Simulation summary

| Compound | Symmetry | System | Method | Remark | ΔE_sub [eV] |
|---|---|---|---|---|---|
| IrSnZr | P-62c | Ir-site Au (10-fold site), 1 in 12 | DFT-r2SCAN | - | 0.53 |
| NiAs-type TiSe | P63/mmc | Hf substituting for Ti, 1 in 18 | PET-OMat-S (machine-learned potential) | - | 0.22 |
| CaPd2Zn2 | P4/mbm | Pd-site Pt, 1 in 12 | DFT-HSE06 | - | -0.36 |
| Rb2SSb2Se3 | P1 | Rb-site K (next to 1 S and 5 Se), 1 in 8 | DFT-PBEsol | - | -0.02 |
| Cd4SSe3 | Pmm2 | P substituting for S, 1 in 4 | vdW-DF2 | doubtful: it includes the strain energy of another functional's geometry | 2.16 |
| L10 CoPt | P4/mmm | Pt-site Sn, 1 in 16 | DFT-r2SCAN | - | 0.53 |
| WAl12 | Im-3 | Cd substituting for Al, 1 in 24 | DFT-PBEsol | - | 0.71 |
| Ag3Cu4 | I4/mmm | Ag-site Pt (12-fold site), 1 in 15 | DFT-PBEsol | - | -0.05 |